DFT results

La2OsAgC in #123 / r²SCAN / principal EFG component Vzz at the C site: -4.29 ×10²¹ V/m² / carbon electric field gradient (EFG) asymmetry parameter: 0.00
Cu6CrO8 in #225 / r2SCAN+U / principal EFG component Vzz at the Cu site: 3.17 ×10²¹ V/m² / copper electric field gradient (EFG) asymmetry parameter: 0.70 / size of the Cu NMR quadrupolar coupling CQ: 16.9 MHz / highest pure quadrupole resonance frequency of copper: 9.10 MHz / principal EFG component Vzz at the Cr site: 0.44 ×10²¹ V/m² / chromium electric field gradient (EFG) asymmetry parameter: 0.65
C6H9NO4 in P212121 / r2SCAN+rVV10 / principal EFG component Vzz at the N site: -7.52 ×10²¹ V/m² / nitrogen electric field gradient (EFG) asymmetry parameter: 0.27 / size of the N NMR quadrupolar coupling CQ: 3.72 MHz / highest pure quadrupole resonance frequency of nitrogen: 3.04 MHz
ordered Sr0.5Ca0.5Au in #38 / r²SCAN / principal EFG component Vzz at the Sr site: -0.76 ×10²¹ V/m² / strontium electric field gradient (EFG) asymmetry parameter: 0.55 / size of the Sr NMR quadrupolar coupling CQ: 5.61 MHz / highest pure quadrupole resonance frequency of strontium: 0.912 MHz / principal EFG component Vzz at the Ca site: 0.68 ×10²¹ V/m² / calcium electric field gradient (EFG) asymmetry parameter: 0.64
YRhAl in #189 / r²SCAN / principal EFG component Vzz at the Y site: -3.60 ×10²¹ V/m² / yttrium electric field gradient (EFG) asymmetry parameter: 0.92 / principal EFG component Vzz at the Al site: 1.06 ×10²¹ V/m² / aluminum electric field gradient (EFG) asymmetry parameter: 0.11 / size of the Al NMR quadrupolar coupling CQ: 3.75 MHz / highest pure quadrupole resonance frequency of aluminum: 1.12 MHz
HfRh8 in #139 / r²SCAN / principal EFG component Vzz at the Hf site: -0.45 ×10²¹ V/m² / hafnium electric field gradient (EFG) asymmetry parameter: 0.00 / size of the Hf NMR quadrupolar coupling CQ: 36.9 MHz / highest pure quadrupole resonance frequency of hafnium: 7.91 MHz
Mg5NiAg4 in #123 / r²SCAN / principal EFG component Vzz at the Ni site: -0.02 ×10²¹ V/m²
Hf2CuAuGa2 in P3m1 / r²SCAN / principal EFG component Vzz at the Cu site: -1.13 ×10²¹ V/m² / copper electric field gradient (EFG) asymmetry parameter: 0.00 / size of the Cu NMR quadrupolar coupling CQ: 6.02 MHz / highest pure quadrupole resonance frequency of copper: 3.01 MHz